Simulation summary

| Compound | Symmetry | Method | Remark | S$_{a}$ (undoped, 900 K) [μV K⁻¹] | S$_{c}$ (undoped, 300 K) [μV K⁻¹] | S$_{c}$ (undoped, 600 K) [μV K⁻¹] | S$_{c}$ (undoped, 900 K) [μV K⁻¹] |
|---|---|---|---|---|---|---|---|
| HfSiTe | P4/nmm | r²SCAN + SOC | The undoped crystal's own electrons and holes change the coefficient by 10 μV/K or more up to 10²¹ per cm³ at 300 K, up to 10²¹ at 600 K and up to 10²¹ at 900 K, and the second set's often at heavier doping and lower temperature too. Those values, of which some even have their sign reversed, hang on the overlap, and on giving electrons and holes the same relaxation time. r2SCAN can close a real gap. HSE06 gives these bands no gap | -3 | -11 | -20 | -22 |